First-principles data

A carbon atom occupying a nitrogen lattice site (CN) (site 1 of 6) in AlInSc4N6 in Pmm2, #25 (sublattice concentration 1/24) was studied in DFT-HSE06, where its lattice constant a equals 3.159 Å, its unit cell dimension b equals 4.502 Å, its unit-cell parameter c equals 9.376 Å, its ⟨dNN⟩ (dopant site, 6-fold coordination) equals 2.222 Å and its volume change per atom equals 0.661 %.